Simulation summary

According to DFT (r2SCAN), PdRh$_3$Sc$_4$ in R$\bar{3}$m, no. 166 has a bulk elastic modulus of 142 GPa.